Simulation summary

Calculations on rhombohedral NaInS2 (space group R-3m) with HSE06+D3 yield a volume of the conventional unit cell (hexagonal axes, Z = 3) of 237.7 Å³ and a volume per atom of 19.81 Å³. Calculations on rhombohedral YCuOSe (space group R3m) with DFT-PBEsol yield a unit cell volume (hexagonal axes) of 208.7 Å³ and a number of formula units Z of 3. Calculations on tetragonal WSiO4 (space group I41md) with DFT-PBEsol yield a cell volume V of 226.4 Å³ and a number of formula units Z of 4. With DFT-r2SCAN, we obtain for orthorhombic SnSi3O8 (space group Immm) a volume of the unit cell of 213.0 Å³ and a number of formula units Z of 2. With r2SCAN+SOC, we obtain for triclinic RbMgAsBr3Cl3 (space group P1) a unit cell volume (Z = 1) of 290.5 Å³ and a volume per atom of 32.27 Å³. Calculations on orthorhombic HfZrTi6Si8 (space group Cmmm) with PET-OMat-S (machine-learned potential) yield a volume of the unit cell of 496.3 Å³ and a number of atoms in the cell of 32. With r2SCAN+U, we obtain for CoRuO2(BO3) (space group Cc) a cell volume (32 atoms) of 320.3 Å³ and a volume per atom of 10.01 Å³. With DFT-r2SCAN, we obtain for CrSi2-type WAl2 (space group P6222) a conventional cell volume (9 atoms) of 136.7 Å³.